DFT results

r2SCAN meta-GGA gives YAuZn3 (P21/m) a plasma frequency of 4.60 eV, a rms Fermi velocity of 6.21 ×10⁵ m/s, a resistivity times mean free path of 16.8 ×10⁻¹⁶ Ω m², a lowest plasma frequency of 4.31 eV, a highest plasma frequency of 4.99 eV and a resistivity times mean free path along best axis of 15.3 ×10⁻¹⁶ Ω m². r2SCAN meta-GGA gives LaAg6Sn6 (Immm, orthorhombic) a plasma frequency of 4.69 eV, a rms Fermi velocity of 7.47 ×10⁵ m/s, a resistivity times mean free path of 17.9 ×10⁻¹⁶ Ω m², a lowest plasma frequency of 4.16 eV, a highest plasma frequency of 4.98 eV and a resistivity times mean free path along best axis of 15.3 ×10⁻¹⁶ Ω m². r2SCAN meta-GGA predicts that La3Ir4Zn4 (Immm, orthorhombic) has a plasma frequency of 3.12 eV, a rms Fermi velocity of 4.46 ×10⁵ m/s, a resistivity times mean free path of 24.1 ×10⁻¹⁶ Ω m², a lowest plasma frequency of 2.41 eV, a highest plasma frequency of 3.58 eV and a resistivity times mean free path along best axis of 18.8 ×10⁻¹⁶ Ω m². r2SCAN meta-GGA gives Pa2Os3Si (R-3m) a plasma frequency of 3.02 eV, a rms Fermi velocity of 2.35 ×10⁵ m/s, a resistivity times mean free path of 15.0 ×10⁻¹⁶ Ω m², a lowest plasma frequency of 2.58 eV, a highest plasma frequency of 3.75 eV and a resistivity times mean free path along best axis of 11.0 ×10⁻¹⁶ Ω m². r2SCAN meta-GGA predicts that Au2GeSb (R-3m, rhombohedral) has a plasma frequency of 8.90 eV, a rms Fermi velocity of 12.7 ×10⁵ m/s, a resistivity times mean free path of 8.18 ×10⁻¹⁶ Ω m², a lowest plasma frequency of 8.35 eV, a highest plasma frequency of 9.17 eV and a resistivity times mean free path along best axis of 7.77 ×10⁻¹⁶ Ω m². r2SCAN meta-GGA gives ScPdCuZn (F-43m, cubic) a plasma frequency of 6.19 eV, a rms Fermi velocity of 6.77 ×10⁵ m/s and a resistivity times mean free path of 8.92 ×10⁻¹⁶ Ω m². r2SCAN meta-GGA predicts that NiInGa4 (P21/m) has a plasma frequency of 6.37 eV, a rms Fermi velocity of 9.31 ×10⁵ m/s, a resistivity times mean free path of 12.0 ×10⁻¹⁶ Ω m², a lowest plasma frequency of 5.31 eV, a highest plasma frequency of 7.99 eV and a resistivity times mean free path along best axis of 8.08 ×10⁻¹⁶ Ω m². r2SCAN meta-GGA predicts that Li8Sm7Ge10 (Cmmm) has a plasma frequency of 1.92 eV, a rms Fermi velocity of 4.33 ×10⁵ m/s, a resistivity times mean free path of 62.4 ×10⁻¹⁶ Ω m², a lowest plasma frequency of 1.16 eV, a highest plasma frequency of 2.51 eV and a resistivity times mean free path along best axis of 39.2 ×10⁻¹⁶ Ω m². r2SCAN meta-GGA gives ZrNiPd2 (P4/mmm, tetragonal) a plasma frequency of 2.52 eV, a rms Fermi velocity of 3.96 ×10⁵ m/s, a resistivity times mean free path of 41.8 ×10⁻¹⁶ Ω m², a lowest plasma frequency of 2.45 eV, a highest plasma frequency of 2.65 eV and a resistivity times mean free path along best axis of 36.8 ×10⁻¹⁶ Ω m². r2SCAN meta-GGA gives MgAgIn (P-6m2, hexagonal) a plasma frequency of 6.84 eV, a rms Fermi velocity of 11.6 ×10⁵ m/s, a resistivity times mean free path of 12.8 ×10⁻¹⁶ Ω m², a lowest plasma frequency of 6.45 eV, a highest plasma frequency of 7.57 eV and a resistivity times mean free path along best axis of 10.6 ×10⁻¹⁶ Ω m². r2SCAN meta-GGA predicts that Au5Sb (Cmmm, orthorhombic) has a plasma frequency of 6.09 eV, a rms Fermi velocity of 9.21 ×10⁵ m/s, a resistivity times mean free path of 12.9 ×10⁻¹⁶ Ω m², a lowest plasma frequency of 5.51 eV, a highest plasma frequency of 6.76 eV and a resistivity times mean free path along best axis of 10.6 ×10⁻¹⁶ Ω m². r2SCAN meta-GGA gives Y2Rh4Ga3 (Cmce, orthorhombic) a plasma frequency of 2.54 eV, a rms Fermi velocity of 3.65 ×10⁵ m/s, a resistivity times mean free path of 29.2 ×10⁻¹⁶ Ω m², a lowest plasma frequency of 1.84 eV, a highest plasma frequency of 3.30 eV and a resistivity times mean free path along best axis of 18.3 ×10⁻¹⁶ Ω m². r2SCAN meta-GGA gives Sr2CuTe2F2 (P-4m2) a plasma frequency of 2.23 eV, a rms Fermi velocity of 3.62 ×10⁵ m/s, a resistivity times mean free path of 37.6 ×10⁻¹⁶ Ω m², a lowest plasma frequency of 0.23 eV, a highest plasma frequency of 2.73 eV and a resistivity times mean free path along best axis of 25.3 ×10⁻¹⁶ Ω m². r2SCAN meta-GGA predicts that Ti2NbC (R-3m, rhombohedral) has a plasma frequency of 4.29 eV, a rms Fermi velocity of 3.11 ×10⁵ m/s, a resistivity times mean free path of 9.31 ×10⁻¹⁶ Ω m², a lowest plasma frequency of 4.06 eV, a highest plasma frequency of 4.72 eV and a resistivity times mean free path along best axis of 7.28 ×10⁻¹⁶ Ω m². r2SCAN meta-GGA predicts that Mg2Cu5Zn (P4/mmm) has a plasma frequency of 8.42 eV, a rms Fermi velocity of 11.3 ×10⁵ m/s, a resistivity times mean free path of 8.00 ×10⁻¹⁶ Ω m², a lowest plasma frequency of 8.26 eV, a highest plasma frequency of 8.50 eV and a resistivity times mean free path along best axis of 7.81 ×10⁻¹⁶ Ω m². r2SCAN meta-GGA gives Ta3Ru2Rh (P4/mmm) a plasma frequency of 5.02 eV, a rms Fermi velocity of 5.01 ×10⁵ m/s, a resistivity times mean free path of 10.8 ×10⁻¹⁶ Ω m², a lowest plasma frequency of 3.04 eV, a highest plasma frequency of 5.76 eV and a resistivity times mean free path along best axis of 8.23 ×10⁻¹⁶ Ω m².